DFT results

1. Fe7CoRh6 (P4/mmm): DFT (r2SCAN) largest atomic moment 3.43 μB, magnetisation 1.98 T, size of the spin polarisation at Fermi level 78 %, lead of parallel spins over the best other order 32 meV per magnetic atom
2. BaB2Se4 (Cc), evaluated at temperature T = 300 K: r²SCAN+rVV10 frequency below which heat is carried (50%) 30 cm-1, frequency below which heat is carried (90%) 199 cm-1
3. RaSrCaMoO6 (F-43m): hybrid DFT (HSE06) calculated least direct gap 3.49 eV, calculated band gap with spin-orbit coupling 3.44 eV, calculated least direct gap with spin-orbit coupling 3.49 eV
4. La(OH)S (P2_1/m): DFT (r2SCAN) volume 18.5 Å³ per atom
5. FeRh2Se4 (C2/m): DFT (r2SCAN) vibrational free energy (50 K) 29 meV/atom, vibrational free energy (100 K) 26 meV/atom, vibrational free energy (200 K) 7 meV/atom, vibrational free energy (298 K) -23 meV/atom, vibrational free energy (600 K) -159 meV/atom, vibrational free energy (1000 K) -398 meV/atom
6. Ba2ZnTeO6 (R-3m): DFT (r2SCAN) electron effective mass 0.40 electron masses
7. La2Pt6Ge (C2/m): DFT (r2SCAN) quadrupole coupling size (Ge) 30.1 MHz, highest NQR line (Ge) 5.00 MHz
8. MgGeIrO6 (P-31c): DFT (r2SCAN) electron mass (in the ab plane) 1.1 m_e, electron mass (along c) 12 m_e
9. LuAuO2 (R-3m): an optimally tuned hybrid (PBE-based) tuned share of exact exchange at short range 31.9 %, spread of the Wannier function that it's tuned on 1.32 Å²
10. Nd2GeO5 (P2_1/c), neutral missing Nd atom (v_Nd), Wyckoff 4e, x = 0.03, y = 0.13, z = 0.23, neodymium-rich growth conditions: DFT (r2SCAN) unrelaxed formation energy 15.28 eV, change of net moment without 4f moments 1 μB
11. hexagonal WSi2 (P6_222): r²SCAN + SOC (remark: The undoped crystal's own electrons and holes change the coefficient by 10 μV/K or more up to 10¹⁹ per cm³ at 300 K, up to 10²⁰ at 600 K and up to 10²⁰ at 900 K, and the second set's often at heavier doping and lower temperature too. Those values, of which some even have their sign reversed, hang on the gap, and on giving electrons and holes the same relaxation time. HSE06 gives these bands a gap of 0.41 eV) undoped conductivity over relaxation time (300 K) 0.39 ×10¹⁸ per Ω m s, undoped conductivity over relaxation time (600 K) 2.7 ×10¹⁸ per Ω m s, undoped conductivity over relaxation time (900 K) 7.1 ×10¹⁸ per Ω m s
12. KFeNbTe3 (P2_1/m): r²SCAN+rVV10 magnetisation 0.14 T, spin polarisation at Fermi level 48 %